DFT results

MS-B86bl gives KS8 (I-4m2) a conventional cell volume of 652.2 Å³ and a number of atoms in the cell of 18.
Stillinger-Weber (force field) predicts that CdHgTe2 (Cm) has a conventional cell volume (24 atoms) of 812.2 Å³.
GFN1-xTB (tight binding) predicts that AlAs3Ga3Sb (Pmm2) has a conventional cell volume of 196.5 Å³ and a number of atoms in the cell of 8.
DFT-r2SCAN predicts that PtBi2 (Fm-3m) has a conventional cell volume of 316.2 Å³ and a number of atoms in the cell of 12.
DFT-PBEsol predicts that CdGaZn2 (P4/mmm) has a conventional cell volume (Z = 1) of 68.16 Å³.
DFT-PBEsol gives Ag2InGaO4 (Pmma) a conventional cell volume of 212.0 Å³ and a number of atoms in the cell of 16.
PET-OMat-S (machine-learned potential) gives BeSnTe4Tl2 (Fmm2) a conventional cell volume (96 atoms) of 3085 Å³ and a volume per atom of 32.13 Å³.
DFT-r2SCAN predicts that BCuS3Zn (C222) has a conventional cell volume of 379.9 Å³ and a number of atoms in the cell of 24.